Calculated properties

When Ir₂FeU (P4/mmm) is calculated with DFT (r2SCAN), the conventional cell volume (Z = 1) is 64.12 Å³ and the volume per atom is 16.03 Å³.
We ran DFT (r2SCAN) on LiNaRb₂Te₂ (P-4m2) and found that its cell volume V is 211.8 Å³ and its number of atoms in the cell is 6.
When wurtzite zinc sulfide is calculated with r2SCANh, the cell volume (4 atoms) is 78.44 Å³.
When InAgP₂SeS₅ (P1) is calculated with r2SCAN+D3(BJ), the unit cell volume is 219.8 Å³, the number of atoms in the cell is 10 and the volume per atom is 21.98 Å³.
We ran DFT (r2SCAN) on Ga₃In₄N₂As₅ (R3m) and found that its conventional cell volume (hexagonal axes, Z = 3) is 948.4 Å³ and its volume per atom is 22.58 Å³.
When PbZn₃Se₄ (Pm-3m) is calculated with r2SCAN+SOC, the volume of the unit cell (Z = 1) is 172.5 Å³.
When silica (Cc) is calculated with DFT-PBEsol, the unit cell volume is 372.2 Å³, the number of atoms in the cell is 24 and the volume per atom is 15.51 Å³.
When half-Heusler BiRhTi is calculated with TPSSh, the conventional cell volume is 240.3 Å³ and the number of formula units Z is 4.